We ran r²SCAN+rVV10 on ScTiNi<sub>4</sub> [F-43m] and found that its unit-cell volume (24 atoms) is 304.5 Å³.
When GaAl<sub>5</sub>P<sub>3</sub>As<sub>3</sub> [Cm] is calculated with GFN1-xTB (tight binding), the unit-cell volume is 520.2 Å³ and the number of atoms in the cell is 24.
We ran PET-OMat-S (machine-learned potential) on CuLi<sub>2</sub>Sn [Fm-3m] and found that its unit-cell volume (16 atoms) is 247.8 Å³.
We ran r2SCAN on Ba2Gd(BO3)2Cl [P21/m] and found that its unit-cell volume is 391.4 Å³ and its number of formula units Z is 2.
We ran MACE-MPA-0 (machine-learned potential) on B2 AgSc [Pm-3m] and found that its unit-cell volume is 40.89 Å³, its number of formula units Z is 1 and its volume per atom is 20.44 Å³.
When Ra<sub>4</sub>Sr<sub>2</sub>Se<sub>5</sub>S [C2/m] is calculated with PBEsol, the unit-cell volume is 840.1 Å³, the number of formula units Z is 2 and the volume per atom is 35.00 Å³.
We ran PBE on Pb<sub>2</sub>TiSiO<sub>6</sub> [P4/mmm] and found that its unit-cell volume is 115.0 Å³ and its number of atoms in the cell is 10.
We ran MACE-MPA-0 (a learned potential that was trained on PBE), at its own relaxed structure and not DFT's on monoclinic B<sub>2</sub>S<sub>3</sub> [P2<sub>1</sub>/c] and found that its unit-cell volume is 990.4 Å³ and its number of formula units Z is 8.